At the r2SCAN meta-GGA level, Y8HfN11 (Cmm2) shows a volume of the unit cell (40 atoms) of 579.2 Å³. At the vdW-DF-cx level, rhombohedral CsIrS₂ (R-3m) shows a conventional cell volume (hexagonal axes, 12 atoms) of 261.4 Å³. At the DFT (PBE) level, tetragonal Na₂SnPbI₆ (P4/mmm) shows a conventional cell volume of 505.4 Å³ and a number of atoms in the cell of 10. According to r2SCAN+rVV10, RbK2TeF (P4/mmm) has a unit cell volume of 149.7 Å³, a number of formula units Z of 1 and a volume per atom of 29.93 Å³. According to DFT (PBEsol), orthorhombic Cu₂MgTiS₂Se₂ (Fmm2) has a cell volume V (32 atoms) of 659.9 Å³. According to DFT (PBEsol), orthorhombic Y₂Cd₃In₃ (Pmmm) has a cell volume V (8 atoms) of 184.2 Å³. At the r2SCAN meta-GGA level, tetragonal V₈Tc (I4/mmm) shows a unit cell volume (18 atoms) of 239.4 Å³. At the DFT (PBEsol) level, tetragonal Rb₂Mg₂PBi (P4mm) shows a unit cell volume of 183.0 Å³ and a number of formula units Z of 1. At the r2SCAN meta-GGA level, trigonal SrAlSnH (P3m1) shows a conventional cell volume of 89.72 Å³ and a number of formula units Z of 1. At the r2SCANh level, orthorhombic AgCu₂SbS₄ (Pmn2₁) shows a unit cell volume (Z = 2) of 333.6 Å³. At the B1WC level, cubic PbO (Pm-3m) shows a cell volume V (Z = 1) of 31.02 Å³. According to DFT (PBEsol), Be2Hg2Zn3Te7 (R3m) has a volume of the unit cell (hexagonal axes) of 1174 Å³, a number of formula units Z of 3 and a volume per atom of 27.96 Å³. According to vdW-DF-C09, fluorite-type LaH₂ (Fm-3m) has a unit cell volume of 175.7 Å³ and a number of atoms in the cell of 12. At the r2SCAN meta-GGA level, cubic Ru₇Co (Fm-3m) shows a volume of the unit cell of 421.3 Å³, a number of formula units Z of 4 and a volume per atom of 13.17 Å³. At the GFN1-xTB (tight binding) level, TiMoS3Se (P3m1) (remark: doubtful: it relaxed to a cell whose proportions differ from the given one's by over 8%) shows a cell volume (Z = 1) of 108.4 Å³. According to r2SCAN meta-GGA, orthorhombic Sc₂SiSb (Cmcm) has a unit cell volume of 347.2 Å³, a number of formula units Z of 4 and a volume per atom of 21.70 Å³. At the r2SCAN+rVV10 level, tetragonal Ba₅OS₄ (I4) shows a volume of the unit cell of 609.2 Å³, a number of formula units Z of 2 and a volume per atom of 30.46 Å³. According to DFT (PBEsol), PtCu6Tl (P-6m2) has a volume of the unit cell (Z = 1) of 105.3 Å³. According to r2SCAN+D4, brucite MgH₂O₂ has a unit cell volume of 38.89 Å³ and a number of formula units Z of 1. According to GFN1-xTB (tight binding), rhombohedral Bi₈Te₃ (R-3m) has a unit cell volume (hexagonal axes, Z = 3) of 1068 Å³ and a volume per atom of 32.38 Å³. According to PET-OMAD-S (machine-learned potential), tetragonal YScIn (P4/nmm) has a conventional cell volume (6 atoms) of 156.9 Å³. At the HSE06 hybrid DFT level, tetragonal Ti₃Mn₂Pd (P4/mmm) shows a conventional cell volume of 82.61 Å³ and a number of formula units Z of 1. According to r2SCAN+rVV10, monoclinic Cs₂Ag₃I₇ (Pm) has a volume of the conventional unit cell of 968.6 Å³ and a number of atoms in the cell of 24. At the r2SCAN+D3(BJ) level, monoclinic MgCdZn₂Te₂S₂ (P2) shows a unit cell volume of 206.2 Å³ and a number of formula units Z of 1. At the MACE-MPA-0 (machine-learned potential) level, cubic Pd₂Si (Fm-3m) shows a unit cell volume of 188.4 Å³, a number of atoms in the cell of 12 and a volume per atom of 15.70 Å³. According to r2SCAN+rVV10, KBiP2S6 (P21) has a volume of the conventional unit cell (20 atoms) of 478.4 Å³. At the r2SCANh level, LaPaSe4 (R-3m) shows a cell volume V (hexagonal axes) of 499.9 Å³, a number of atoms in the cell of 18 and a volume per atom of 27.77 Å³. According to PET-OMAD-S (machine-learned potential), trigonal SnSi₂ (P-3m1) has a unit cell volume of 146.8 Å³ and a number of atoms in the cell of 6. At the DFT (PBEsol) level, tetragonal CdSc₄Zr (P4/mmm) shows a unit-cell volume (6 atoms) of 135.0 Å³ and a volume per atom of 22.50 Å³. At the r2SCAN meta-GGA level, tetragonal Pt₅Ge₂ (P4/mmm) shows a volume of the unit cell (Z = 1) of 110.4 Å³ and a volume per atom of 15.77 Å³. At the PET-OMAD-S (machine-learned potential) level, tetragonal LaAgMgGa₄ (P4/mmm) shows a unit cell volume of 143.7 Å³ and a number of formula units Z of 1. At the PBE+D3(BJ) level, orthorhombic Mo₂S₃Te (Imm2) shows a cell volume V of 459.9 Å³, a number of formula units Z of 4 and a volume per atom of 19.16 Å³.